HSEsol gives the Fe-Co compound Fe₄Co₃ [R3̄m, rhombohedral] an electronic density of states near the Fermi level (within about 0.2 eV) of 0.262 states/eV per atom, a spin polarisation of the electronic states near the Fermi level of -18.32 % and a maximum local spin moment of 3.210 μ_B.

optB88-vdW gives Mo3TiC2Sn2 [P3m1] an electronic density of states near the Fermi level (within about 0.2 eV) of 0.538 states/eV per atom.

mBEEF predicts that the Ta-Hf compound Ta₂Hf₅ [C2/m, monoclinic] has an electronic density of states near the Fermi level (within about 0.2 eV) of 1.127 states/eV per atom.

PBEsol predicts that the Ta-Rh-Cu compound TaRhCu₂ [I4/mmm, tetragonal] has an electronic density of states near the Fermi level (within about 0.2 eV) of 0.607 states/eV per atom, a mean Fermi velocity ⟨vF⟩ of 3.688 10⁵ m/s, a Voigt–Reuss–Hill shear modulus of 70.31 GPa, an isotropic Young's modulus in the Voigt–Reuss–Hill (VRH) scheme of 190.8 GPa, an elastic stiffness coefficient c11 of 300.1 GPa and an elastic stiffness coefficient c12 of 226.4 GPa.

PBEsol predicts that Pd2Te3 [R-3m] has an electronic density of states near the Fermi level (within about 0.2 eV) of 0.387 states/eV per atom.

LDA gives magnesium chromium oxide (MgCrO₂) [P4/mmm, tetragonal] (remark: not the ground state) an electronic density of states near the Fermi level (within about 0.2 eV) of 0.319 states/eV per atom, a mean Fermi velocity ⟨vF⟩ of 4.414 10⁵ m/s, a spin polarisation of the electronic states near the Fermi level of 40.75 % and a maximum local spin moment of 3.163 μ_B.

PBEsol gives the Cr-Mn-Ga compound CrMn₂Ga [Fm3̄m, cubic] ((001)-plane biaxial strain: +2.4%) (remark: doubtful) an electronic density of states near the Fermi level (within about 0.2 eV) of 0.856 states/eV per atom, a mean Fermi velocity ⟨vF⟩ of 1.936 10⁵ m/s, a spin polarisation of the electronic states near the Fermi level of -81.58 %, a maximum local spin moment of 1.020 μ_B, a strain energy of 11.46 meV/atom and an average in-plane stress (tensile positive) of 6.330 GPa.

r2SCAN predicts that the Nb-Pt-Zn compound NbPt₆Zn [P4/mmm, tetragonal] has an electronic density of states near the Fermi level (within about 0.2 eV) of 0.490 states/eV per atom.